1. monoclinic Cu2InF8 (space group C2/m): r2SCAN meta-GGA bulk modulus 79 GPa
2. orthorhombic Ba2NiRh2 (space group Immm): r2SCAN meta-GGA bulk modulus 63 GPa
3. tetragonal MgRh2Te (space group P4/mmm): r2SCAN meta-GGA bulk modulus 146 GPa
4. monoclinic strontium hexahydroxozincate (space group P2_1/c): r2SCAN meta-GGA bulk modulus 61 GPa
5. MoSbF6 (space group P-3): PET-OMat-S (machine-learned potential) (remark: not the ground state) bulk modulus 13 GPa
6. trigonal Sc3Al2GaN6 (space group P3m1): DFT (PBEsol) bulk modulus 161 GPa
7. monoclinic CoInTiSe3 (space group P2_1/m): r2SCAN meta-GGA bulk modulus 29 GPa
8. monoclinic C13H16BNO2 (space group C2/c): r2SCAN+rVV10 bulk modulus 8 GPa